Simulation summary

Formula & Functional & Remark & Result \\
\hline
CaAl$_4$O$_7$(11$\bar{1}$) contacted by Ti(0001) & r2SCAN+rVV10 with HSE06 band edges & this method failed a lab check: a barrier's change between two metals on one substrate & Schottky barrier to the conduction band 1.33 eV; Schottky barrier to the valence band 4.55 eV \\
I41md TaP(101) on P63/mmc InGaO3(10-10) & r2SCAN+rVV10 with HSE06 band edges & this method failed a lab check: a barrier's change between two metals on one substrate & Schottky barrier to the conduction band 0.36 eV; Schottky barrier to the valence band 2.94 eV \\
SiSe$_2$(010) contacted by YNi$_2$(111) & r2SCAN+rVV10 with HSE06 band edges & this method failed a lab check: a barrier's change between two metals on one substrate & Schottky barrier to the conduction band 0.57 eV; Schottky barrier to the valence band 2.09 eV \\
PdSb on 3C-SiC(001) & r2SCAN with HSE06 band edges & this method failed its lab check & Schottky barrier to the conduction band 0.58 eV; Schottky barrier to the valence band 1.64 eV \\
Pm-3m ZrIr3(110) on P21/m In6S7(100) & r2SCAN+rVV10 with HSE06 band edges & this method failed a lab check: a barrier's change between two metals on one substrate & Schottky barrier to the conduction band 0.437 eV; Schottky barrier to the valence band 0.268 eV \\
AgGaS$_2$(101) contacted by NiB(010) & r2SCAN+rVV10 with HSE06 band edges & this method failed a lab check: a barrier's change between two metals on one substrate & Schottky barrier to the conduction band 1.34 eV; Schottky barrier to the valence band 0.93 eV \\
InPO$_4$(010) contacted by tetragonal YSi$_2$(001) & r2SCAN+rVV10 with HSE06 band edges & this method failed a lab check: a barrier's change between two metals on one substrate & Schottky barrier to the conduction band 1.11 eV; Schottky barrier to the valence band 3.41 eV \\
TaSi2 on Si(001), with segregated Se & r2SCAN with HSE06 band edges & this method failed its lab check & Schottky barrier to the conduction band 0.41 eV; Schottky barrier to the valence band 0.71 eV \\
PdSn in contact with AlGaAs$_2$(001) & r2SCAN with HSE06 band edges & this method failed its lab check & Schottky barrier to the conduction band 1.00 eV; Schottky barrier to the valence band 0.74 eV \\
ScB$_{12}$ in contact with AlGaN$_2$(0001) & r2SCAN with HSE06 band edges & this method failed its lab check & Schottky barrier to the conduction band 0.92 eV; Schottky barrier to the valence band 3.26 eV \\
ZrBi in contact with SiGe(110) & r2SCAN with HSE06 band edges & this method failed its lab check & Schottky barrier to the conduction band 0.37 eV; Schottky barrier to the valence band 0.67 eV \\
AlP(100) contacted by LaMg$_2$(100) & r2SCAN+rVV10 with HSE06 band edges & this method failed a lab check: a barrier's change between two metals on one substrate & Schottky barrier to the conduction band 0.56 eV; Schottky barrier to the valence band 1.70 eV \\
HfSiO$_4$(101) (zircon type)/Sn(100) interface & r2SCAN+rVV10 with HSE06 band edges & - & Schottky barrier to the conduction band 3.65 eV \\
RhSi in contact with O-terminated diamond(111) & r2SCAN with HSE06 band edges & this method failed its lab check & Schottky barrier to the conduction band 2.85 eV; Schottky barrier to the valence band 2.44 eV \\
TaCo$_2$Ga in contact with 6H-SiC(000$\bar{1}$) & r2SCAN with HSE06 band edges & this method failed its lab check & Schottky barrier to the conduction band 0.91 eV; Schottky barrier to the valence band 2.00 eV \\
C$_{49}$-TiSi$_2$ in contact with SiGe(110) & r2SCAN with HSE06 band edges & - & Schottky barrier to the conduction band 0.58 eV; Schottky barrier to the valence band 0.45 eV \\